hexagonal KHgAs in P6₃/mmc, no. 194 by r²SCAN+rVV10 -> total magnetic moment 0.00 μB per formula unit
B2 cobalt monosilicide by DFT-PBE -> total magnetic moment 0.55 μB per formula unit
CoTa2O6 in P42/mnm by BLYP (remark: in its own antiferromagnetic order) -> total magnetic moment 0.00 μB per formula unit
orthorhombic In₃Se₂S₂ in Imma, no. 74 by DFT-r2SCAN -> total magnetic moment 0.00 μB per formula unit